Calculated properties

| Crystal | Symmetry | Method | Energy above the hull (EAH) [meV/atom] | Cohesive energy [eV/atom] | Total density of states (TDOS) at E_F [per eV per atom] | Bare linear specific-heat coefficient γ_b [mJ/(mol K²)] | ρ_calc [g/cm3] | Formation energy with SOC [eV/atom] |
|---|---|---|---|---|---|---|---|---|
| monoclinic Sr2AgAu6Ga | C2/m | r²SCAN | 84 | 3.46 | 0.31 | 7.4 | 10.77 | -0.482 |